Computed values

- CsCl-type CsBr (Pm-3m): DFT (PBE) conventional cell volume (2 atoms) 79.36 Å³, volume per atom 39.68 Å³
- CaMn2P2 (P-3m1): r2SCAN meta-GGA conventional cell volume (Z = 1) 97.65 Å³
- ZrMnTe4 (P-3m1): rev-vdW-DF2 conventional cell volume (Z = 1) 163.4 Å³
- RuRhCo4 (C2/m): SevenNet-l3i5 (machine-learned potential) conventional cell volume (Z = 2) 153.8 Å³
- Mg2ScZn (I4/mmm): DFT (PBEsol) conventional cell volume (Z = 4) 317.1 Å³, volume per atom 19.82 Å³
- Ga2PAs (Cm): PET-OMat-S (machine-learned potential) conventional cell volume 534.8 Å³, number of formula units Z 6
- BaLaSbO (P4/nmm): r2SCAN+rVV10 conventional cell volume (Z = 2) 229.3 Å³, volume per atom 28.66 Å³
- YRhWO6 (P21/c): r2SCAN meta-GGA conventional cell volume 423.7 Å³, number of formula units Z 4
- Ce2U4Co9B4 (P6/mmm): r2SCAN meta-GGA conventional cell volume 246.0 Å³, number of formula units Z 1
- TiBiSe2 (P-6m2): rSCAN conventional cell volume (Z = 1) 98.64 Å³
- Li3AcP2 (P-3m1): r2SCAN meta-GGA conventional cell volume 114.6 Å³, number of formula units Z 1
- Pt3Au (Pm-3m): EAM (force field) conventional cell volume 62.02 Å³, number of atoms in the cell 4, volume per atom 15.51 Å³